Simulation summary

| Compound | Method | Remark | Result |
|---|---|---|---|
| Cd0.4375Mg0.5625S0.3125Se0.6875/MgS0.1875Se0.8125 on InP(001) | HSE06 + spin-orbit coupling | - | electron barrier from the first layer into the second 0.642 eV; hole barrier from the first layer into the second 0.360 eV; calculated first layer's gap 2.604 eV; calculated second layer's gap 3.606 eV |
| In0.3125Ga0.6875N/In0.0625Al0.9375N on In0.0625Ga0.9375N(0001) | HSE06 + spin-orbit coupling | - | electron barrier from the first layer into the second 1.80 eV; calculated first layer's gap 1.96 eV; calculated second layer's gap 4.59 eV |
| Si0.125Ge0.875/Al0.75Ga0.25As on GaAs(110) | HSE06 + spin-orbit coupling | this method failed a lab check: barrier for electrons | electron barrier from the first layer into the second 0.173 eV |
| AlAs0.4375Sb0.5625/AlAs0.625Sb0.375 on InAs0.25P0.75(001) | HSE06 + spin-orbit coupling | - | electron barrier from the first layer into the second -0.124 eV; hole barrier from the first layer into the second 0.070 eV; calculated first layer's gap 1.516 eV; calculated second layer's gap 1.461 eV |